At the r²SCAN level, BaIn₇ [P4/mmm] shows an ε′(633 nm) of -3.2 and an ε2 at 633 nm of 27.

According to r2SCAN+U, perovskite CeLuO₃ has an E(VB) − E(VB−1) in the spin channel of the valence-band maximum of 0.00 eV and an absolute VBM↑–VBM↓ separation of 2.28 eV.

According to r²SCAN, Pd8As2S [C2/m] has a S NQCC (absolute value) of 4.37 MHz and a S NQR frequency ν_NQR (highest line) of 2.28 MHz.

At the r²SCAN level, AcSb [Fm-3m] shows an average volume per atom of 39.4 A^3/atom.

At the r2SCAN+U level, Ni₂Mn₃V(PO₄)₆ [P1] shows an elastic stiffness constant C44 of 63.3 GPa, an elastic stiffness constant C55 of 42.2 GPa, an elastic stiffness constant C66 of 50.4 GPa, an elastic stiffness constant C14 of -3.3 GPa, an elastic stiffness constant C15 of 4.9 GPa and an elastic stiffness constant C16 of 1.5 GPa.

According to r2SCAN+rVV10, Cs₂ZnP₂Se₆ [P-1] has an elastic stiffness constant C11 of 30.2 GPa, an elastic stiffness constant C12 of 8.4 GPa, an elastic stiffness constant C13 of 7.4 GPa, an elastic stiffness constant C22 of 26.6 GPa, an elastic stiffness constant C23 of 14.8 GPa and an elastic stiffness constant C33 of 53.8 GPa.

At the r²SCAN level, Sr₂Cu₄BiSb₃ [P-4m2] shows an average volume per atom of 23.0 A^3/atom.

At the HSE06 level, Sr₂ZrAlO₆ [Fm-3m] shows a calculated bandgap energy of 0.00 eV.

According to r2SCAN+rVV10, Li₂CaPr₂B₃ON₃Te₄ [C2] has an average volume per atom of 20.9 A^3/atom.

According to HSE06+D3, BaMgTe₂ [I-42d] has a ΔHf of -1.44 eV per atom.

At the r2SCAN+rVV10 level, dirhenium heptoxide [P2₁2₁2₁] shows an energy above the ground-state hull of 0.0 meV per atom, a cohesive energy of the solid of 5.64 eV per atom, a density of 6.46 g cm⁻³ and a heat of formation with spin-orbit effects included of -1.629 eV per atom. When it is measured, the cohesive energy is 5.2299 eV per atom (rhombic, 0 K), the density is 6.103 g/cm³ (298 K) and the formation enthalpy is -1240.1 kJ/mol (298 K).

According to HSE06, Ca4Pt [Pm-3m] has an average volume per atom of 37.0 A^3/atom.